Simulation summary

Compound	Symmetry	System	Functional	Result
Ca₂Ni₃AlP₄	P4̄m2, tetragonal	-	DFT (r2SCAN)	nearest neighbours (Ni–P) 2.26 Å; nearest neighbours (Al–P) 2.42 Å; nearest neighbours (Ca–P) 2.99 Å
NbW₂Si₆	C222, orthorhombic	-	DFT (r2SCAN)	permittivity at 633 nm (ε1) 25; permittivity at 633 nm (ε2) 21
Ba₃Sc₂O₅F₂	I4/mmm, tetragonal	at T = 300 K	DFT (r2SCAN)	lattice thermal conductivity (a) 4.4 W/(m K); lattice thermal conductivity (b) 4.4 W/(m K); lattice thermal conductivity (c) 1.9 W/(m K)
In₇AlAs₈	F4̄3m, cubic	C substitutional on As, Wyck. 16e, frac. coords [0.88, 0.88, 0.88]	r2SCAN+rVV10 with HSE06 band edges	transition level above valence band (0/-1) 0.04 eV; transition level below conduction band (0/-1) 0.66 eV
RbAm(CO₃)₂	C2/c, monoclinic	-	DFT (r2SCAN)	energy above hull 0.0 meV/atom; cohesive energy 5.67 eV/atom; density 5.20 g/cm³; formation energy with spin-orbit coupling -2.153 eV/atom
Th₂PtAs₂	P6₃/mmc, hexagonal	-	rev-vdW-DF2	net magnetic moment 0.00 μB per atom
InGaN₂(100) [wurtzite (11-20)]/AlP(110) heterointerface	-	-	r2SCAN+rVV10 with HSE06 band edges	valence offset (film less substrate) -0.605 eV; conduction offset (film less substrate) -1.28 eV
LiTlThCl₆	P3̄1c, trigonal	-	r2SCAN+rVV10	distance to the next valence band 0.44 eV